In8Pb2AsP3 in Pm, No. 6 / DFT-HSE06 / cell volume V: 352.1 Å³ / number of atoms in the cell: 14
TaWMoSi6 in Fmm2 / DFT-HSE06 / cell volume: 492.5 Å³ / number of formula units Z: 4
CsTaSe3 in P63mc, No. 186 / HSEsol / unit-cell volume (Z = 2): 300.6 Å³ / volume per atom: 30.06 Å³
Ba4Ge3S9Cl2 in P63, No. 173 / DFT-PBEsol / cell volume: 983.9 Å³ / number of atoms in the cell: 36
Hf4ZnP in I422, No. 97 / DFT-r2SCAN / volume of the conventional unit cell (12 atoms): 221.5 Å³
Li2MgSn in P4/mmm, No. 123 / PBE+D3(BJ) / cell volume: 72.66 Å³ / number of atoms in the cell: 4
RhCo11 in Pmm2, No. 25 / DFT-PBEsol / conventional cell volume (12 atoms): 128.2 Å³ / volume per atom: 10.68 Å³
MgPbBi2 in P4/mmm / PET-OMAD-S (machine-learned potential) / unit cell volume: 112.9 Å³ / number of formula units Z: 1